DFT results

B2 AuZn (space group Pm-3m); r2SCAN meta-GGA; unit-cell volume: 31.49 Å³; number of atoms in the cell: 2
tetragonal LaPuZn₂ (space group P4/mmm); r2SCAN meta-GGA; cell volume V (Z = 1): 98.16 Å³
MgSnO3 (space group R3c); PET-OMAD-S (machine-learned potential); volume of the conventional unit cell (hexagonal axes): 336.1 Å³; number of formula units Z: 6; volume per atom: 11.20 Å³
rhombohedral LiCoPdF₆ (space group R3); DFT (PBE); cell volume (hexagonal axes, 27 atoms): 339.7 Å³
ScTaGa (space group P4/nmm); DFT (PBEsol); unit cell volume (Z = 2): 113.3 Å³
rhombohedral Ba₂AsCl (space group R3̄m); PET-OMAD-S (machine-learned potential); unit-cell volume (hexagonal axes): 425.1 Å³; number of formula units Z: 3
cubic Bi₂(CO₃)₃ (space group I2₁3); r2SCAN meta-GGA; unit cell volume (Z = 4): 836.1 Å³
triclinic KAuH₂Cl₈ (space group P1̄); r2SCAN+rVV10; unit-cell volume: 289.6 Å³; number of formula units Z: 1
monoclinic YCN (space group C2/m); r2SCAN meta-GGA; unit-cell volume: 170.1 Å³; number of formula units Z: 4
orthorhombic La₄Pt₂AuPb (space group Pmm2); DFT (PBEsol); unit cell volume (8 atoms): 215.0 Å³
monoclinic Ba₃Al₂Ge₄ (space group C2/m); r2SCAN meta-GGA; conventional cell volume: 488.3 Å³; number of formula units Z: 2
rhombohedral Ag (space group R3̄m); PET-MAD-S 1.6 (machine-learned potential); cell volume V (hexagonal axes, 9 atoms): 157.2 Å³; volume per atom: 17.46 Å³